Calculated properties

Compound & Space group & Theory & Result \\
\hline
orthorhombic Sn$_5$Ge$_4$Si & Imm2, #44 & DFT (r2SCAN) & volume of the unit cell (20 atoms) 567.7 Å³ \\
In2BSb3 & P-3m1 & r2SCAN+SOC & volume of the unit cell 147.4 Å³; number of atoms in the cell 6 \\